First-principles data

MoCrRb2N4 (R3) was studied in r2SCAN meta-GGA, where its Néel temperature TN equals 87 K, its mean-field estimate of the ordering temperature equals 125 K, its Weiss temperature equals -304 K, its bandwidth of the spin-wave dispersion equals 63 meV and its highest magnon speed equals 46 km s⁻¹.